Calculated properties

rhombohedral Ho₂AgBiO₆ [R3] by DFT (r2SCAN) (remark: 4f moments left out) => magnetic moment 0.00 μB per formula unit
tetragonal Ag₂Cu₂O₃ [I4₁/amd] by r²SCAN+rVV10 => magnetic moment 0.00 μB per formula unit
NiRuSbO6 [P-31c] by r²SCAN+U => magnetic moment 0.00 μB per formula unit
triclinic SiBr₂Cl₄ [P1] by r²SCAN+rVV10 => magnetic moment 0.00 μB per formula unit
ilmenite-type NiMnO₃ by r²SCAN+U => magnetic moment 1.0 μB per formula unit
GeI2 [Pmmn] by r²SCAN+D4 => magnetic moment 0.00 μB per formula unit
tetragonal Sr₂FeH₅ [I4/mmm] by DFT (r2SCAN) => magnetic moment 0.00 μB per formula unit
tetragonal RbSc₂Cl₂F₅ [I4/mmm] by r²SCAN+rVV10 => magnetic moment 0.00 μB per formula unit
tetragonal LiPaAsO [P4/nmm] by DFT (r2SCAN) => magnetic moment 0.99 μB per formula unit
monoclinic Ti₁₁O₁₄ [C2/m] by DFT (r2SCAN) (remark: the magnetic order is undecided) => magnetic moment 0.00 μB per formula unit
cubic Hf₃Mo [Fm3̄m] by r²SCAN+rVV10 => magnetic moment 0.00 μB per formula unit
YCoC [P42/mmc] by DFT (r2SCAN) => magnetic moment 0.00 μB per formula unit